ClNa3O (Pm-3m), F dopant on an O site (F_O) by HSE (remark: further charges may be stable) => (0/+) donor level above the valence band 3.56 eV, (0/+) donor level below the conduction band 0.03 eV
AsCs3S4 (Pnma), Mo dopant on an As site (Mo_As) by HSE => (0/+) donor level above the valence band 1.87 eV, (0/+) donor level below the conduction band 1.61 eV, (-/0) acceptor level above the valence band 2.94 eV, (-/0) acceptor level below the conduction band 0.53 eV
HfO2 (Pca21), Ta on Hf's site by PBE0 => (0/+) donor level above the valence band 5.06 eV, (-/0) acceptor level above the valence band 5.56 eV
F2NP (Cmc2_1), interstitial H (H_i) by r2SCAN+rVV10 with HSE06 band edges => (-/+) transition level above the valence band 4.04 eV, (-/+) transition level below the conduction band 3.62 eV
BaCa2O9Si3 (P-1), Al dopant on a Si site (Al_Si), on the 2i (0.38, 0.4, 0.78) site by HSE (remark: further charges may be stable) => (-/0) acceptor level above the valence band 0.97 eV, (-/0) acceptor level below the conduction band 5.54 eV
AsBaCaMgP (Cmc2_1), Al dopant on a Mg site (Al_Mg) by r2SCAN+rVV10 with HSE06 band edges (remark: further charges may be stable) => (0/+) donor level above the valence band 1.29 eV, (0/+) donor level below the conduction band 0.02 eV
CdZnTe2 (P-4m2), Te on Cd's site by r2SCAN+rVV10 with HSE06 band edges => (2-/-) double acceptor level above the valence band 1.41 eV, (2-/-) double acceptor level below the conduction band 0.41 eV
O9Se2V2 (P2_1/c), O-site vacancy (v_O), Wyckoff position 4e at (0.06, 0.54, 0.84) by HSE (remark: further charges may be stable) => (0/2+) transition level above the valence band 2.14 eV, (0/2+) transition level below the conduction band 1.17 eV